Simulation summary

1. NiSr2BaSi2O8 [No. 164]: r2SCAN+rVV10 cell volume (14 atoms) 180.1 Å³, volume per atom 12.86 Å³
2. Al8Pt4IrAg [No. 10]: DFT-r2SCAN unit cell volume (14 atoms) 217.1 Å³